First-principles data

When Ta2NiIrPt2Zn2 (C222) (+1.6% biaxial strain in the (001) plane, other dimensions held) is calculated with SOGGA, the DOS near EF (about ±0.2 eV) is 0.622 states/eV per atom, the E_strain is 12.72 meV atom⁻¹ and the mean in-plane stress σ∥ (positive = tensile) is 8.722 GPa. We ran GGA-PBEsol on Ru7Ag (Fmm2) (on the lattice of Co7Ag) and found that its DOS near EF (about ±0.2 eV) is 0.815 states/eV per atom. When tetragonal HoAs2O4I (P4/mmm, No. 123) is calculated with r2SCAN meta-GGA, the DOS near EF (about ±0.2 eV) is 0.053 states/eV per atom, the spin polarization near the Fermi level is -0.02 % and the maximum local spin moment is 3.885 μB. We ran vdW-DF-cx on tetragonal CuHfSc2 (P4/mmm, No. 123) and found that its DOS near EF (about ±0.2 eV) is 1.030 states/eV per atom and its average electron speed at the Fermi level is 2.759 10⁵ m/s. We ran vdW-DF2 on tetragonal NbIr2Ge2 (I4/mmm, No. 139) and found that its DOS near EF (about ±0.2 eV) is 0.644 states/eV per atom. We ran rSCAN on RuCuAl6 (Cmmm) and found that its DOS near EF (about ±0.2 eV) is 0.362 states/eV per atom. When rhombohedral Co2Fe2Mn3 (R3m, No. 160) is calculated with HSE12, the DOS near EF (about ±0.2 eV) is 0.661 states/eV per atom. We ran GGA-PBEsol on WVS3Se (P3m1) (+1% biaxial strain in the (0001) plane) and found that its DOS near EF (about ±0.2 eV) is 0.338 states/eV per atom, its spin polarization near the Fermi level is -53.45 % and its maximum local spin moment is 0.918 μB. When orthorhombic AlRu3Ni4 (Pmmm, No. 47) is calculated with WC, the DOS near EF (about ±0.2 eV) is 1.187 states/eV per atom. We ran HSE06 hybrid DFT on tetragonal Mo5Ru4Nb (P4/mmm, No. 123) and found that its DOS near EF (about ±0.2 eV) is 0.630 states/eV per atom. We ran WC on orthorhombic ZnCuRuMg (Pmmm, No. 47) (+3.6% (001) biaxial strain, out-of-plane dimension fixed) and found that its DOS near EF (about ±0.2 eV) is 0.482 states/eV per atom, its average electron speed at the Fermi level is 3.940 10⁵ m/s, its E_strain is 32.70 meV atom⁻¹ and its mean in-plane stress σ∥ (positive = tensile) is 9.540 GPa. When rhombohedral Cu3Se2 (R32, No. 155) (at 8 GPa) is calculated with DFT-LDA, the DOS near EF (about ±0.2 eV) is 0.793 states/eV per atom. When Ge6SiC (P3m1) is calculated with N12, the DOS near EF (about ±0.2 eV) is 0.083 states/eV per atom. We ran DFT-LDA on tetragonal W6MoTa (P4/mmm, No. 123) (remark: doubtful: the k-mesh, or the interpolation on it, may be too coarse) and found that its DOS near EF (about ±0.2 eV) is 0.403 states/eV per atom. When TaPtAl (Imma) is calculated with optPBE-vdW, the DOS near EF (about ±0.2 eV) is 0.598 states/eV per atom. When cubic Ga2IrRu (Fm-3m, No. 225) is calculated with HSE06 hybrid DFT, the DOS near EF (about ±0.2 eV) is 0.190 states/eV per atom.